ThSbAs in Pnma was studied in r2SCAN meta-GGA, where its heat of formation equals -1.1 eV atom⁻¹. β-quartz GeO2 was studied in DFT (PBEsol), where its heat of formation equals -1.5 eV atom⁻¹. In the lab, GeO2 (hexagonal, P3121) shows a formation enthalpy of -1.9164 eV/atom (298 K, fluorine bomb calorimetry). Within r2SCAN meta-GGA, LiMo3Se3 in P63/m is found to have a heat of formation of -0.7 eV atom⁻¹. MnCrAsO6 in P312 was studied in r2SCAN meta-GGA, where its heat of formation equals -1.9 eV atom⁻¹. Mn2Ge3O8 in P63mc was studied in r2SCAN+U+rVV10, where its heat of formation equals -1.9 eV atom⁻¹. W2BSi in P-6m2 was studied in PET-MAD-S 1.6 (machine-learned potential), where its heat of formation equals -0.1 eV atom⁻¹. Within r2SCAN meta-GGA, NaF3 in Pnnm is found to have a heat of formation of -1.5 eV atom⁻¹. Within r2SCAN meta-GGA, Ti2Nb4HgIn in Pmmm is found to have a heat of formation of 0.0 eV atom⁻¹. LaSbTe in P4/nmm was studied in r2SCAN meta-GGA, where its heat of formation equals -1.5 eV atom⁻¹. Within r2SCAN meta-GGA, Li6BeSi2 in P3m1 is found to have a heat of formation of -0.2 eV atom⁻¹. double perovskite Ca2ScTaO6 was studied in r2SCAN meta-GGA, where its heat of formation equals -3.5 eV atom⁻¹. Within r2SCAN meta-GGA, Li9MgB9 in Cm is found to have a heat of formation of -0.2 eV atom⁻¹. Within PET-OMat-S (machine-learned potential), Al3Sn in I4/mmm is found to have a heat of formation of 0.1 eV atom⁻¹. Within r2SCAN+rVV10, Ti3PdPt2Ge3 in P3m1 is found to have a heat of formation of -0.9 eV atom⁻¹. Within r2SCAN+rVV10, HfCl2 in R3m is found to have a heat of formation of -1.9 eV atom⁻¹. Within PET-OMAD-S (machine-learned potential), ZrGe4SiN8 in R3m is found to have a heat of formation of -0.5 eV atom⁻¹.